First-principles data

compound, space group, method, result
Tl2SrMnCl6, R-3, r²SCAN + SOC, magnetic anisotropy constant K -0.026 MJ/m³; magneto-crystalline anisotropy energy E_MCA -0.047 meV per magnetic atom
La₂Co₂Ga, "P4/mbm, tetragonal", r²SCAN + SOC, magnetic anisotropy constant K 0.34 MJ/m³; magneto-crystalline anisotropy energy E_MCA 0.11 meV per magnetic atom
Ni₃Pt₃Al₂, "Pmmm, orthorhombic", r²SCAN + SOC, magnetic anisotropy constant K 0.44 MJ/m³; magneto-crystalline anisotropy energy E_MCA 0.096 meV per magnetic atom; spin magnetization 0.20 T
Ti₃VRu₂, "P4/mmm, tetragonal", r²SCAN + SOC, magnetic anisotropy constant K 0.10 MJ/m³; magneto-crystalline anisotropy energy E_MCA 0.057 meV per magnetic atom
FePd₂Pt₂, "I4/mmm, tetragonal", r²SCAN + SOC, magnetic anisotropy constant K 7.11 MJ/m³; magneto-crystalline anisotropy energy E_MCA 3.2 meV per magnetic atom
FeN₂Se₂, "C2/m, monoclinic", r²SCAN + SOC, magnetic anisotropy constant K 0.36 MJ/m³; magneto-crystalline anisotropy energy E_MCA 0.22 meV per magnetic atom; magnetic anisotropy field H_K 4.1 T; κ (magnetic hardness) 3.08; spin magnetization 0.22 T
SrPbMn₂Cl₈, "I4̄m2, tetragonal", r²SCAN + SOC, magnetic anisotropy constant K -0.13 MJ/m³
VNi₁₂As₃, "P4/mmm, tetragonal", r²SCAN + SOC, magnetic anisotropy constant K 0.23 MJ/m³; magneto-crystalline anisotropy energy E_MCA 0.031 meV per magnetic atom; magnetic anisotropy field H_K 2.7 T; κ (magnetic hardness) 2.50; theoretical (BH)_max 9 kJ/m³; spin magnetization 0.21 T